- Cd$_{4}$S$_{2}$SeTe (Pm): DFT (PBEsol) cell volume (16 atoms) 445.4 Å³
- Al$_{3}$Cd$_{3}$Ir$_{2}$Rh$_{4}$ (Pmmm): HSE06 hybrid DFT cell volume V 176.8 Å³, number of formula units Z 1
- rhombohedral Sb (R-3m): DFT (PBEsol) unit cell volume (hexagonal axes, 6 atoms) 179.2 Å³
- LaPd4Zn (Cmmm): DFT (PBEsol) cell volume 211.4 Å³, number of formula units Z 2
- AgCuF$_{4}$ (P2$_{1}$/c): PBE+D3(BJ) volume of the unit cell (12 atoms) 157.9 Å³
- CdHgS$_{2}$ (R3m): PBE+D3(BJ) unit cell volume (hexagonal axes) 307.0 Å³, number of atoms in the cell 12
- RhW$_{3}$ (Fm$\bar{3}$m): HSE06 hybrid DFT conventional cell volume 246.2 Å³, number of formula units Z 4
- Sc6Rh7Ga16 (Fm-3m): r2SCAN meta-GGA unit cell volume 1871 Å³, number of atoms in the cell 116
- Co$_{2}$K$_{2}$O$_{6}$Pd (C2/m): r²SCAN+U cell volume (22 atoms) 270.8 Å³
- CO2 (Fm-3m): TPSS conventional cell volume 91.08 Å³, number of atoms in the cell 12
- O$_{3}$S (P2$_{1}$/c): HSE06+D3(BJ) cell volume V (Z = 4) 213.4 Å³
- Sc4Mg5Zr (P4/mmm): r2SCAN meta-GGA volume of the unit cell 229.6 Å³, number of formula units Z 1
- NbO$_{6}$RbW (Imma): r²SCAN+rVV10 volume of the unit cell 552.2 Å³, number of atoms in the cell 36
- Ac$_{6}$Ge$_{2}$MnS$_{14}$ (P3): r²SCAN+rVV10 cell volume V (23 atoms) 583.1 Å³
- BiNbTi$_{2}$ (P4$_{2}$/mmc): r²SCAN+rVV10 unit-cell volume (Z = 2) 149.4 Å³, volume per atom 18.68 Å³
- D019 Fe3Ge (P63/mmc): r2SCAN meta-GGA unit cell volume (8 atoms) 98.08 Å³